DFT results

r2SCAN with HSE06 band edges gives F vacancy in KAsF6 (space group R-3m) (in the growth that favours it most) a formation energy with Fermi level in mid gap of 1.14 eV.
r2SCAN with HSE06 band edges predicts that Te-site Sb in Ag₂TeS₃ (space group Cc, #9) (under the most favorable growth conditions for the defect) has a formation energy with Fermi level in mid gap of 0.14 eV.
r2SCAN with HSE06 band edges gives the C self-interstitial in Al₄CO₄ (space group Cmc2₁, #36) (under the most favorable growth conditions for the defect) a formation energy with Fermi level in mid gap of 4.05 eV.
r2SCAN+rVV10 with HSE06 band edges predicts that Ge-site B in Ga₄GeSb₂Te (space group I4̄2m, #121) (under the most favorable growth conditions for the defect) has a formation energy with Fermi level in mid gap of 0.88 eV.
r2SCAN+rVV10 with HSE06 band edges gives Ge-site Al in CdAg₂GeTe₂Se₂ (space group C2, #5) (under the most favorable growth conditions for the defect) a formation energy with Fermi level in mid gap of 0.66 eV.
r2SCAN+rVV10 with HSE06 band edges gives a vacant Cd site in InCdSbTe (space group R3m, #160) (under the most favorable growth conditions for the defect) (remark: further charges may be stable) a formation energy with Fermi level in mid gap of 1.30 eV.
r2SCAN+rVV10 with HSE06 band edges predicts that the W self-interstitial in tungstenite (WS₂) (space group P6₃/mmc, #194) (under the most favorable growth conditions for the defect) (remark: further charges may be stable) has a formation energy with Fermi level in mid gap of 3.66 eV.
r2SCAN with HSE06 band edges gives Ca-site Nd in Ca₄AsPO (space group I4mm, #107) (2a site (0, 0, 0.35), most favorable growth conditions for the defect) a formation energy with Fermi level in mid gap of -0.12 eV.
r2SCAN with HSE06 band edges predicts that Sb-site Se in half-Heusler PdYSb (under the most favorable growth conditions for the defect) has a formation energy with Fermi level in mid gap of 1.44 eV.
r2SCAN with HSE06 band edges gives La vacancy in LaHPo (space group P-6m2) (in the growth that favours it most) a formation energy with Fermi level in mid gap of 3.82 eV.
r2SCAN+rVV10 with HSE06 band edges predicts that antisite S on the Cd sublattice in Cd₅SeS₄ (space group R3m, #160) (3a site (0, 0, 0.8), most favorable growth conditions for the defect) (remark: further charges may be stable) has a formation energy with Fermi level in mid gap of 2.28 eV.
r2SCAN with HSE06 band edges predicts that P-site Se in AlSiP (space group P3m1, #156) (1b position, (x, y, z) = (1/3, 2/3, 0.09), growth chemical potentials giving the defect its lowest E_form) has a formation energy with Fermi level in mid gap of 0.11 eV.
r2SCAN with HSE06 band edges predicts that the O self-interstitial in Ra₂B₅O₉I (space group Pnn2, #34) (under the most favorable growth conditions for the defect) (remark: further charges may be stable) has a formation energy with Fermi level in mid gap of 2.10 eV.
r2SCAN with HSE06 band edges predicts that O-site F in B₆O (space group R3̄m, #166) (under the most favorable growth conditions for the defect) has a formation energy with Fermi level in mid gap of 1.92 eV.
r2SCAN with HSE06 band edges predicts that O vacancy in La2AgP2O (space group C2/m) (in the growth that favours it most) (remark: further charges may be stable) has a formation energy with Fermi level in mid gap of 1.93 eV.
r2SCAN with HSE06 band edges predicts that the S self-interstitial in Zn₃CdS₄ (space group P4̄3m, #215) (under the most favorable growth conditions for the defect) has a formation energy with Fermi level in mid gap of 2.00 eV.